DFT results

When KAlS2 (No. 15) is calculated with r2SCAN+rVV10, the calculated band gap is 4.05 eV.

We ran HSE06 on MgNiIr2 (No. 8) and found that its calculated band gap is 0.00 eV.

When chalcopyrite copper indium sulfide (+3% biaxial strain in the (001) plane) is calculated with HSEsol, the calculated band gap is 0.99 eV. Measurements on unstrained CuInS2 (chalcopyrite, I-42d) find a band gap of 1.55 eV.

We ran HSE06 on UVCl6 (C2/m) and found that its calculated band gap is 2.33 eV.

We ran HSE06@PBE on NaMgSb (P4/nmm) (+2% uniaxial strain along [110], other dimensions held) and found that its calculated band gap is 1.60 eV.

When SbNO (Cc) is calculated with PBE0, the calculated band gap is 3.48 eV.

When Sr3STe2 (No. 139) is calculated with rev-vdW-DF2, the calculated band gap is 1.67 eV.

When C4H8Cl2CoO2 (No. 15) is calculated with HSE06, the calculated band gap is 4.50 eV.

When C15H8Br2N2 (No. 2) is calculated with HSE06, the calculated band gap is 3.25 eV.

We ran r2SCAN+rVV10 on Bi2PtO6 (No. 149) (remark: without spin-orbit coupling) and found that its calculated band gap is 0.42 eV.

We ran r2SCAN on Pd8AgSi2 (No. 71) and found that its calculated band gap is 0.00 eV.

We ran HSE06 on a random alloy of BiAsTe3 (R-3m) and found that its calculated band gap is 0.84 eV.